{"compound": "AlH4", "space_group": "P-31m", "method": "r2SCAN+rVV10", "volume [Å³/atom]": 11.8}
{"compound": "KBaBi", "space_group": "P63/mmc", "method": "r2SCAN+rVV10", "bulk over shear modulus": 1.71, "longitudinal sound speed [km/s]": 2.80, "transverse sound speed [km/s]": 1.61, "mean sound speed [km/s]": 1.78, "Debye temperature [K]": 155, "minimum lattice thermal conductivity [W/(m K)]": 0.29}
{"compound": "ordered Cd0.25Hg0.75Te", "space_group": "Pmn21", "system": "-2.25% biaxial strain in the (001) plane", "method": "DFT (PBEsol)", "energy relative to the unstrained cell [meV/atom]": 8.583, "mean in-plane stress, positive in tension [GPa]": -1.752}
{"compound": "MgPd5Ag2", "space_group": "I4/mmm", "method": "DFT (r2SCAN)", "mean Bader basin volume (Mg) [Å³]": 5.4, "mean Bader basin volume (Pd) [Å³]": 17.6, "mean Bader basin volume (Ag) [Å³]": 15.6}
{"compound": "AlAuZr", "space_group": "P-62m", "method": "DFT (r2SCAN)", "sunlight absorbed by an opaque piece [%]": 45, "daylight through a 10 nm film [%]": 20, "width of hyperbolic range [eV]": 0.00, "mean interband ε2 from 800 to 2500 nm": 34}
{"compound": "C12H11BrN2O2", "space_group": "P-1", "method": "r2SCAN+rVV10", "formation energy [eV/atom]": -0.14}
{"compound": "Zn2Co3La", "space_group": "P6/mmm", "method": "DFT (r2SCAN)", "unscreened plasma energy of free electrons [eV]": 4.44, "least unscreened plasma energy over polarisations [eV]": 3.58, "lowest plasmon [eV]": 13.38, "plasmonic quality −ε1/ε2 at 633 nm": 0.01, "sunlight absorbed by an opaque piece [%]": 41, "daylight through a 10 nm film [%]": 26}
{"compound": "Mg2GeTe4", "space_group": "Pnma", "method": "r2SCAN+rVV10", "field gradient Vzz (Ge) [×10²¹ V/m²]": -0.80, "field gradient's asymmetry (Ge)": 0.28, "quadrupole coupling size (Ge) [MHz]": 3.80, "highest NQR line (Ge) [MHz]": 0.630}
{"compound": "TiIrAl3", "space_group": "P3m1", "method": "hybrid DFT (HSE06)", "volume [Å³/atom]": 16.7}
{"compound": "boron phosphide", "space_group": "P42/mnm", "system": "H_i defect", "method": "the study of a defect (r2SCAN, against HSE06's band edges, with one trapped carrier's self-interaction removed)", "defect's formation energy in mid-gap, under the growth that favours it [eV]": 2.56}
{"compound": "Pd2V", "space_group": "Immm", "method": "DFT (r2SCAN)", "highest mode slope [cm-1/GPa]": 2.7, "highest mode Gruneisen parameter": 2.16, "least Gruneisen parameter of modes from 50 cm-1": 2.0, "bulk modulus [GPa]": 177}
{"compound": "Cd2Dy", "space_group": "P6/mmm", "method": "DFT (r2SCAN)", "width of hyperbolic range [eV]": 0.00, "mean interband ε2 from 800 to 2500 nm": 19}
{"compound": "CoFe5Sc2B2", "space_group": "P4/mbm", "method": "DFT (r2SCAN)", "volume [Å³/atom]": 11.6}
{"compound": "AgGeIrO6", "space_group": "C2/c", "method": "DFT (r2SCAN)", "volume [Å³/atom]": 11.5}
{"compound": "La3Au4Si2", "space_group": "C2/m", "method": "DFT (r2SCAN)", "computed band gap [eV]": 0.00}
{"compound": "Ga2Cu2TeS3", "space_group": "C2", "method": "DFT (PBEsol)", "bulk modulus [GPa]": 77}